DFT results

At the evGW@r2SCAN level, Ti3PtS8 [#166] shows a calculated direct gap Eg,dir of 1.145 eV.
At the MN12-L level, LiTaSe3 [#161] shows a calculated direct gap Eg,dir of 0.975 eV.
According to DFT-r2SCAN, RbK3Na2As2 [#156] (-2% uniaxial strain along [11-20]) has a calculated direct gap Eg,dir of 0.559 eV.
According to DFT-HSE06, LuBi2O4Cl [P4/mmm] has a calculated direct gap Eg,dir of 2.836 eV.